{"compound": "Ba3Ag2Te4", "space_group": "C2/m", "method": "r2SCAN and r2SCAN+rVV10", "static dielectric constant": 14.2}
{"compound": "MgSc2Se2Te2", "space_group": "C2", "method": "DFT (PBEsol)", "static dielectric constant": 9.5}
{"compound": "Bi6WO12", "space_group": "R-3", "system": "+4.5% shear strain between [1-100] and [11-20]", "method": "DFT (r2SCAN)", "static dielectric constant": 51.8}
{"compound": "BaO3Sr2", "space_group": "P-3m1", "method": "DFT (r2SCAN)", "static dielectric constant": 24.4}
{"compound": "CaF6Fe", "space_group": "P-1", "method": "r2SCAN+U and HSE06", "static dielectric constant": 6.8}
{"compound": "AlC2CsOS5", "space_group": "P1", "method": "DFT (PBEsol)", "remark": "doubtful", "static dielectric constant": 9.8}
{"compound": "K2Mg2PSb", "space_group": "P2_1/m", "system": "m/n superlattice, m = 2, n = 2", "method": "DFT (PBEsol)", "remark": "doubtful", "static dielectric constant": 12.3}
{"compound": "Bi2WO6", "space_group": "Pca21", "method": "DFT (PBEsol)", "static dielectric constant": 39.7, "observed": "static permittivity 60 (russellite, 298 K)"}